First-principles data

1. LuNiBC (space group P4/nmm): r2SCAN DOS(EF) 0.16 per eV per atom
2. YZrNi4Ga2 (space group P-6m2): r2SCAN DOS(EF) 0.68 per eV per atom
3. tetragonal Ba2Al2Sn5 (space group P4/mmm, No. 123): r2SCAN DOS(EF) 0.45 per eV per atom
4. monoclinic CsCuSbSe3 (space group P2_1/m, No. 11): r2SCAN+rVV10 DOS(EF) 0.57 per eV per atom